Calculated properties

Compound	Space group	System	Functional	Result
Fe7C3	P63mc, #186	-	DFT (r2SCAN)	Fe 3d PDOS at E_F (states/eV/Fe atom) 0.57; C 2p PDOS at E_F (states/eV/C atom) 0.12
ordered Cs2.5K0.5Sb	P-6m2, #187	on the lattice of Cs5KBi2	DFT (r2SCAN)	mean NN distance 3.899 Å; mean Sb-site bond distance (CN = 11) 4.109 Å